Calculated properties

With r2SCAN+U, we obtain for VIn6Fe3Zn2O18 [P-62m] a stabilisation energy of spiral magnetic order with respect to the lowest-energy collinear order of 0.0 meV per magnetic atom, a twist rate of the spin spiral of 0 ° per nm and a deviation from collinearity of the nearest mutually rotated spins in the spin spiral of 0.00 deg.